First-principles data

formula, space group, functional, result
NbRhZn₂, F4̄3m, r2SCAN meta-GGA, unit cell volume 234.6 Å³; number of formula units Z 4
Nb₄Mo, I4/m, DFT (PBEsol), unit-cell volume 170.1 Å³; number of atoms in the cell 10; volume per atom 17.01 Å³
La₄Ir₇Ge₆, Im3̄m, r2SCAN meta-GGA, volume of the unit cell (Z = 2) 638.9 Å³; volume per atom 18.79 Å³
In₂Ga₂SbAs₃, C2, DFT (PBEsol), unit cell volume 427.5 Å³; number of formula units Z 2
gurimite (Ba₃V₂O₈), -, r2SCAN meta-GGA, "unit cell volume (hexagonal axes, 39 atoms) 619.7 Å³"
SrScGaO₄, I4mm, DFT (PBE), unit cell volume (14 atoms) 177.6 Å³
UCuGa, P6₃/mmc, r2SCAN meta-GGA, cell volume V 105.8 Å³; number of formula units Z 2
LiMg₂, P6̄m2, DFT (PBEsol), cell volume 128.4 Å³; number of atoms in the cell 6
GeC₃O₈, C2, CHGNet 0.3.0+D3(BJ) (machine-learned potential), unit-cell volume 214.0 Å³; number of atoms in the cell 24
Sb₂POF, P4/nmm, SevenNet-0 (machine-learned potential), cell volume (Z = 2) 178.4 Å³; volume per atom 17.84 Å³
SrCaCo4Ga2B2, C2, MACE-MPA-0 (machine-learned potential), cell volume (20 atoms) 306.9 Å³
orthorhombic NiSi, Pnma, DFT (PBE), conventional cell volume (Z = 4) 98.05 Å³; volume per atom 12.26 Å³